DFT results

* orthorhombic C₄MoTa₃ [Pmmm, no. 47]: hybrid DFT (HSE06) Debye temperature from elastic wave velocities 633.2 K